Calculated properties

compound	space group	case	method	remark	softest optical mode frequency at q = 0 (negative if unstable) [cm-1]
Sn3Se4Te2	P-3m1, No. 164	+0.8% uniaxial strain along [11-20]	rVV10	doubtful: it relaxed to a cell whose proportions differ from the given one's by over 8%	19.75
MgTl2O2	R-3m, No. 166	-	LDA	-	39.03